MgB₂O₄ (C2/c, monoclinic), hole transport by HSE06 + spin-orbit coupling -> maximum PF/τ at 300 K 26 ×10¹⁰ W/(m K² s), maximum PF/τ at 600 K 35 ×10¹⁰ W/(m K² s), maximum PF/τ at 900 K 37 ×10¹⁰ W/(m K² s)
TaNb2Mo (Immm) by DFT (PBEsol) -> frequency of the lowest Γ-point optical mode (negative values denote imaginary frequencies) 151.7 cm⁻¹, EPC constant λ 0.689, conduction-electron mean free path at 300 K 6.335 nm
MgSO₄ (I-4, tetragonal) by HSEsol -> ΔHf -2.09 eV atom⁻¹; vs expt.: MgSO4 (orthorhombic): formation enthalpy = -1278.2 kJ/mol (298 K)
MgPd₉Te₂ (P4/mmm, tetragonal) by r2SCAN meta-GGA -> ε2^inter(0.5 eV) 70, ε2^inter(0.75 eV) 57, ε2^inter(1 eV) 35, ε2^inter(1.25 eV) 32, ε2^inter(1.5 eV) 34, ε2^inter(2 eV) 30
Pb₂CN₂Br₂ (C2/m, monoclinic) by HSE06 hybrid DFT -> ΔHf -0.42 eV atom⁻¹
θ-CuAl₂ (I4/mcm, tetragonal), Br in an interstitial position by r2SCAN meta-GGA -> single-atom bromine binding energy in the host -2.37 eV, volume change on inserting one Br atom 35.0 Å³, difference in total cell magnetic moment (with minus without one interstitial Br atom) 0.00 μ_B
Sc₄GeO₈ (C2/m, monoclinic) by MACE-MPA-0 (machine-learned potential) -> bulk modulus K 116 GPa
SrZn₂WN₄ (I-42m, tetragonal) by r2SCAN meta-GGA -> r2SCAN gap without SOC 2.10 eV
Li₂MgMn₃GeAs₂ (Cmme, orthorhombic) by r2SCAN meta-GGA -> ρ 4.50 g/cc, decomposition energy ΔEd (compound minus competing phases) 39 meV per atom, E_coh 3.24 eV atom⁻¹
ordered MgSn₀.₅Si₀.₅O₃ (R3, rhombohedral) by PET-OMAD-S (machine-learned potential) -> atomic volume 10.0 Å3/atom
Ba₂Y₂O₅ (C2/m, monoclinic), K-for-Ba substitution by r²SCAN with HSE06 band edges -> number of unpaired electrons (q = +1) 0.00, number of unpaired electrons (q = 0) 1, number of unpaired electrons (q = -1) 0.00
CdSe₀.₆₂₅S₀.₃₇₅/Cd₀.₅₆₂₅Zn₀.₄₃₇₅Se heterostructure, strained to ZnTe (110) by HSE06 + spin-orbit coupling -> ΔEc (Cd0.5625Zn0.4375Se relative to CdSe0.625S0.375) 0.090 eV, ΔEv (CdSe0.625S0.375 relative to Cd0.5625Zn0.4375Se) -0.196 eV, calculated energy gap of CdSe0.625S0.375 1.526 eV, calculated energy gap of Cd0.5625Zn0.4375Se 1.420 eV
Co₃TeO₈ (R-3m, rhombohedral) by r²SCAN+U+rVV10 -> solar absorptivity of the opaque material 81 %, visible light transmittance of a 10 nm film 87 %, width of the hyperbolic region 0.00 eV, mean imaginary part of the interband dielectric function from 800 to 2500 nm 2.0
Ca₂MgPd₅Zn₂ (P4/mbm, tetragonal) by r2SCAN meta-GGA -> free-carrier plasma energy without interband screening 4.45 eV, minimum principal-axis bare plasma energy ħω_p,min 3.67 eV, lowest bulk plasmon energy 8.17 eV, quasi-static Q_LSPR (−ε1/ε2) at 633 nm 0.70, solar absorptivity of the opaque material 35 %, visible light transmittance of a 10 nm film 36 %
a-O-Al (40 at.% Al, balance O), Ba-for-Al substitution, mean over sites, Fermi level at the valence band's top, against bcc Ba and fcc Al by r2SCAN meta-GGA (remark: the same calculation in HSE06 failed its lab check; a learned potential made the glass) -> formation energy in charge state 0 4.64 eV, formation energy in charge state -1 5.03 eV
HfMo₂O₈ (P-3m1, trigonal), -3.6% biaxial strain in the (0001) plane by HSE06+D3 -> atomic volume 16.2 Å3/atom
ZnAg₁₁Nb₄S₁₆ (I-42m, tetragonal) by HISS -> calculated maximum gap around the Fermi energy 1.420 eV, calculated occupied-unoccupied gap 0.746 eV, largest single-site spin moment (m_max) 0.331 μ_B
Hf₆N₅ (C2/m, monoclinic), Sb in dilute solid solution by r2SCAN meta-GGA -> dissolution energy of antimony 4.79 eV, antimony solution energy E_sol at saturation 5.67 eV, ΔV per Sb atom 13.6 Å³
1L-WS₂ in contact with TiS₂ by r²SCAN+rVV10 -> work of adhesion W_adh for rigid separation 0.281 J/m², interfacial separation d_int 3.32 Å, contact work function 5.95 eV, vacuum level with the sheet relative to that without it -0.219 eV
NbHfTaC3 (Imm2) by r2SCAN meta-GGA -> EPC constant λ 0.692, conduction-electron mean free path at 300 K 4.839 nm
Sc₆SbAs₃Se₂ (C2, monoclinic) by r2SCAN meta-GGA -> frequency of the lowest Γ-point optical mode (negative values denote imaginary frequencies) 101.5 cm⁻¹
Rb₅OBrCl₂ (Immm, orthorhombic) by r²SCAN+rVV10 shifted to the HSE06 gap -> calculated absorption edge offset above Eg 0.90 eV, direct absorption onset at α = 10 μm⁻¹ 5.97 eV, optical absorption coefficient for vertical transitions at a wavelength of 589 nm 0.17 per μm, maximum theoretical PV efficiency for a 0.5-micrometer-thick absorber (direct absorption only) 6.4 %
CaZn₂ (Imma, orthorhombic) by r2SCAN meta-GGA -> ε2^inter(3 eV) 8.0, ε2^inter(5 eV) 4.0
HfVAl₂ (P4/mmm, tetragonal) by r2SCAN meta-GGA -> Re(ε) at 633 nm 0.48, imaginary permittivity ε″ at 633 nm 22